Computed values

[r²SCAN] Sn₂Mg₄Ca (P4₂/mnm): energy above hull = 54 meV/atom, cohesive energy = 2.54 eV/atom, states at Fermi level = 0.36 per eV per atom, unenhanced Sommerfeld coefficient = 6.02 mJ/(mol K²), density = 3.51 g/cm³, formation energy with spin-orbit coupling = -0.337 eV/atom
[r²SCAN] VMn₂Ge (Fm3̄m): energy above hull = 0.0 meV/atom, cohesive energy = 4.00 eV/atom, states at Fermi level = 0.25 per eV per atom, unenhanced Sommerfeld coefficient = 2.32 mJ/(mol K²), density = 6.98 g/cm³
[r²SCAN] SnFeRh₂ (I4/mmm): energy above hull = 0.0 meV/atom, cohesive energy = 5.09 eV/atom, states at Fermi level = 0.26 per eV per atom, unenhanced Sommerfeld coefficient = 2.44 mJ/(mol K²), density = 10.57 g/cm³, formation energy with spin-orbit coupling = -0.379 eV/atom
[PBEsol+DMFT] ScNi2Zn (P4/mmm), (110) surface, 4.4 Å film: electronic heat capacity coefficient γ = 7.080 mJ/(mol K²)
[PBEsol+DMFT] Cu₈VNb (Cmmm): electronic heat capacity coefficient γ = 14.83 mJ/(mol K²)
[r²SCAN] RhBi₂AgO₆ (R3): isochoric heat capacity (50 K) = 54 J/(mol K), isochoric heat capacity (100 K) = 106 J/(mol K), isochoric heat capacity (200 K) = 175 J/(mol K), isochoric heat capacity (298 K) = 208 J/(mol K), isochoric heat capacity (600 K) = 238 J/(mol K), isochoric heat capacity (1000 K) = 245 J/(mol K)
[PBEsol] epsilon-FeSi (P2₁3): lowest optical phonon at the zone centre (negative if imaginary) = 212.1 cm⁻¹, mean linear thermal expansion coefficient at 300 K = 6.990 10⁻⁶/K, mean Grüneisen parameter at 300 K = 1.579, heat capacity at constant pressure at 300 K = 41.58 J/(mol K), entropy at 298.15 K = 37.08 J/(mol K) [experiment: linear thermal expansion coefficient 13 10⁻⁶/K (298 K), heat capacity 11.4 cal/(mol K) (298 K), standard entropy 46.02 J/(mol K)]
[r²SCAN] Zn₄CrHf (F4̄3m): energy above hull = 70 meV/atom, cohesive energy = 2.75 eV/atom, states at Fermi level = 0.64 per eV per atom, unenhanced Sommerfeld coefficient = 9.06 mJ/(mol K²), density = 9.14 g/cm³, formation energy with spin-orbit coupling = -0.131 eV/atom
[r2SCAN+rVV10] TaTe₄ (P4/mcc): energy above hull = 17 meV/atom, cohesive energy = 3.95 eV/atom, states at Fermi level = 0.28 per eV per atom, unenhanced Sommerfeld coefficient = 3.25 mJ/(mol K²), density = 7.80 g/cm³, formation energy with spin-orbit coupling = -0.273 eV/atom
[r²SCAN] Sn₆Ir₇Sc₄ (Im3̄m): energy above hull = 60 meV/atom, cohesive energy = 5.72 eV/atom, states at Fermi level = 0.38 per eV per atom, unenhanced Sommerfeld coefficient = 15.1 mJ/(mol K²), density = 11.92 g/cm³, formation energy with spin-orbit coupling = -0.667 eV/atom
[r²SCAN] CaAsP₂ (P1̄): energy above hull = 9 meV/atom, cohesive energy = 3.65 eV/atom, states at Fermi level = 0.006 per eV per atom, unenhanced Sommerfeld coefficient = 0.056 mJ/(mol K²), density = 3.45 g/cm³
[PBEsol+DMFT] AuFe₄Hf (F4̄3m): electronic heat capacity coefficient γ = 191.64 mJ/(mol K²)
[r²SCAN] InPtRuSc (F4̄3m): energy above hull = 17 meV/atom, cohesive energy = 5.35 eV/atom, states at Fermi level = 0.14 per eV per atom, unenhanced Sommerfeld coefficient = 1.32 mJ/(mol K²), density = 11.33 g/cm³, formation energy with spin-orbit coupling = -0.740 eV/atom
[r²SCAN] Mo₃Ti (Immm): energy above hull = 7 meV/atom, cohesive energy = 5.53 eV/atom, states at Fermi level = 0.63 per eV per atom, unenhanced Sommerfeld coefficient = 5.96 mJ/(mol K²), density = 8.93 g/cm³
[r²SCAN] Hf₃BSe₃ (P2₁/m): energy above hull = 3 meV/atom, cohesive energy = 6.04 eV/atom, states at Fermi level = 0.21 per eV per atom, unenhanced Sommerfeld coefficient = 3.50 mJ/(mol K²), density = 9.23 g/cm³, formation energy with spin-orbit coupling = -1.339 eV/atom
[r²SCAN] Au₅Sn with Ni substituted for 8 of the 20 Au atoms and Sb for 2 of the 4 Sn atoms (remark: it fails the test of stability): volume change on forming from the elements = -7.11 %, heat of formation = 0.0279 eV/atom, energy above competing phases = 0.1257 eV/atom